Within r2SCAN, LaN₄ScSr₃ (space group C2/c, monoclinic) is found to have a density of 4.77 g/cm³, an energy above competing phases of 51 meV/atom and a cohesive energy of 4.76 eV/atom. Electrons in Bi2WO4(TeO3)2 (space group C2/c) was studied in r2SCAN + SOC, where its Seebeck coefficient at 600 K (doping 1e+18 per cm³) equals -660 μV/K, its Seebeck coefficient at 600 K (doping 1e+19 per cm³) equals -461 μV/K, its Seebeck coefficient at 600 K (doping 1e+20 per cm³) equals -264 μV/K and its Seebeck coefficient at 600 K (doping 1e+21 per cm³) equals -73 μV/K. the Ru(101̄0)/InGaSb₂(100) [zincblende (110)] contact was studied in r2SCAN+rVV10 with HSE06 band edges (remark: this method failed a lab check: a barrier's change between two metals on one substrate), where its electron barrier equals -0.20 eV and its hole barrier equals 0.32 eV. Ca2YPaN4 (space group P2/m) was studied in HSE06, where its calculated band gap equals 2.2 eV. Within r2SCAN, Al₃NiSc (space group Pnma, orthorhombic) is found to have an elastic constant (C44) of 87.5 GPa, an elastic constant (C55) of 41.1 GPa and an elastic constant (C66) of 74.5 GPa. Within r2SCAN, CuAl3Se5 (space group P1) is found to have an elastic constant (C45) of 0.1 GPa, an elastic constant (C46) of -0.8 GPa and an elastic constant (C56) of -2.0 GPa. Within r2SCAN+U, Y4MnN5 (space group C2/m) is found to have a largest atomic moment of 3.24 μB, a magnetisation of 0.00 T and a lead of parallel spins over the best other order of -159 meV per magnetic atom. Within r2SCAN, Fe₂GaY₆ (space group Immm, orthorhombic) is found to have a volume of 26 Å³ per atom. C₄H₂Cl₂N₄O₃ (space group P2₁/c, monoclinic) was studied in r2SCAN+rVV10, where its formation energy equals 0.0 eV per atom. Within r2SCAN+rVV10 shifted to the HSE06 gap, Cl₂F₂Sn (space group P1̄, triclinic) is found to have a refractive index at 589 nm (at 33° from a) of 1.58, a refractive index at 589 nm (perpendicular to the ab plane) of 1.67 and a refractive index at 589 nm (at 43° from b) of 1.78. Na₂O₄Se (space group I4̄2m, tetragonal) (keeping the Na₂TeO₄ lattice) was studied in PBEsol (remark: doubtful: two programs disagree under PBEsol; without LO-TO splitting), where its highest zone-center phonon equals 826 cm⁻¹. the (110) F₄₀GeMg₇Sb₈ surface (space group P1, triclinic) was studied in r2SCAN, where its surface energy equals 0.3 J/m². Within r2SCAN, Au₂PtZn₂ (space group Cmmm, orthorhombic) is found to have a states at the Fermi level per eV per atom of its element (Pt 5d) of 0.14, a states at the Fermi level per eV per atom of its element (Au 5d) of 0.051 and a states at the Fermi level per eV per atom of its element (Zn 3d) of 0.006. Cu₇Pt (space group Fm3̄m, cubic) was studied in r2SCAN, where its mean on site force constant (Pt) equals 225 N/m and its mean on site force constant (Cu) equals 115 N/m. Cu₂Ni₅Zn₅ (space group C2/m, monoclinic) was studied in r2SCAN, where its states at the Fermi level equals 0.42 per eV per atom. Within r2SCAN, K2SiO3 (space group P21/c) is found to have an energy above hull of 5 meV/atom, a cohesive energy of 5.01 eV/atom and a density of 2.56 g/cm³. Measurements on K2SiO3 (phase not stated) find a density of 2.27 g/cm³. ZnAl2Ge (space group P4/mmm) was studied in r2SCAN, where its root-mean-square Fermi velocity equals 15.60 10⁵ m/s, its plasma frequency along a equals 11.68 eV, its plasma frequency along b equals 11.68 eV and its plasma frequency along c equals 11.44 eV. Within r2SCAN+rVV10 with HSE06 band edges, N at the Te position (N_Te) in AlSbTeZn (space group R3m, rhombohedral) (in the growth environment that most promotes this defect) is found to have a formation energy with Fermi level in mid gap of 2.86 eV. ordered HgTe₀.₅Se₀.₅ (space group Pmn2₁, orthorhombic) was studied in rVV10, where its volume equals 32 Å³ per atom. CeCuSn (space group P6₃mc, hexagonal) was studied in r2SCAN, where its states at the Fermi level equals 0.046 per eV per atom. Within r2SCAN, C₂MoTa (space group P6̄m2, hexagonal) (superlattice with 1/1 periodicity) is found to have a density of 11.43 g/cm³, a mean distance to the nearest neighbour of 2.215 Å, a lattice constant a of 2.976 Å, a lattice constant c of 5.700 Å, a mean distance from Mo to its 6 nearest neighbours of 2.197 Å and a mean distance from Ta to its 6 nearest neighbours of 2.269 Å. CCrF₅O₃Sr₂ (space group P2₁/c, monoclinic) was studied in r2SCAN+U shifted to the HSE06 gap, where its refractive index at 589 nm (along b) equals 1.52, its refractive index at 589 nm (at 33° from a) equals 1.59 and its refractive index at 589 nm (at 48° from c) equals 1.62. Within r2SCAN, the N-Al pair (N_O–Al_Sn) in rutile O₂Sn (remark: Al_Sn–N_O(+3) has rearranged away from the named sites) is found to have a metastable transition level above valence band (+3/+2) of 1.13 eV. In3Sb2 (space group P-3m1) was studied in r2SCAN, where its formation energy equals 0.0 eV per atom. AuNa₂NpO₆ (space group C2/m, monoclinic) was studied in r2SCAN, where its electron effective mass equals 3.30 electron masses. AlNiS₇Y₃ (space group P6₃, hexagonal) (at 600 kelvin) was studied in r2SCAN, where its lattice thermal conductivity (a) equals 0.96 W/(m K), its lattice thermal conductivity (b) equals 0.96 W/(m K) and its lattice thermal conductivity (c) equals 1.5 W/(m K). Within r2SCAN, Au₅Pt (space group C2/m, monoclinic) is found to have a formation energy of 0.0 eV per atom. Ti2RuRh (space group P4/mmm) was studied in r2SCAN, where its shear modulus equals 81.0 GPa, its Young's modulus equals 216 GPa, its Poisson ratio equals 0.33, its density equals 8.55 g/cm³, its hydrostatic bulk modulus equals 218 GPa and its universal anisotropy index equals 0.03. Within r2SCAN, InS (space group Pnnm, orthorhombic) is found to have a static dielectric constant of 14. Within PET-OMAD-S+D3(BJ) (machine-learned potential), AuBr₃ (space group P1̄, triclinic) is found to have a lowest optical phonon at the zone centre (negative if imaginary) of 43.93 cm⁻¹. Cl₄CuHgRb (space group P2₁/m, monoclinic) was studied in r2SCAN+rVV10, where its quadrupole coupling size (Cu) equals 46.5 MHz and its highest NQR line (Cu) equals 23.8 MHz. Within r2SCAN with HSE06 band edges, an O-site vacancy (v_O) in Bi₆CaO₂₀V₄ (space group P1̄, triclinic) (2i site at (0.06, 0.81, 0.42)) (remark: further charges may be stable) is found to have an emission width at 300 K (hole capture at charge +1) of 0.58 eV.